AM05 gives Sb in Pm-3m a unit cell volume (1 atom) of 28.72 Å³.